{"compound": "GeSi₃Sn₂", "space_group": "Imm2, orthorhombic", "method": "PET-OMAD-S (machine-learned potential)", "volume of the unit cell (Z = 2) [Å³]": 298.3}